Simulation summary

[r2SCAN with HSE06 band edges] In2AlN3 (Cmc21), N vacancy, site 8b at 0.15 0.18 0.6: no. of unpaired e⁻ (charge +3) = 0.00, no. of unpaired e⁻ (charge +2) = 1, no. of unpaired e⁻ (charge +1) = 0.00
[r2SCAN with HSE06 band edges] YScO2Se (P21/m, No. 11), N_Se defect (remark: further charges may be stable): no. of unpaired e⁻ (charge +2) = 1, no. of unpaired e⁻ (charge +1) = 0.00, no. of unpaired e⁻ (charge -1) = 0.00
[r2SCAN with HSE06 band edges] zinc-blende GeSi, Y_Ge defect: no. of unpaired e⁻ (charge +1) = 0.00, no. of unpaired e⁻ (charge 0) = 1, no. of unpaired e⁻ (charge -1) = 0.00
[r2SCAN with HSE06 band edges] ZnO (zinc oxide) (F-43m, No. 216), N_O defect (remark: further charges may be stable): no. of unpaired e⁻ (charge 0) = 1, no. of unpaired e⁻ (charge -1) = 0.00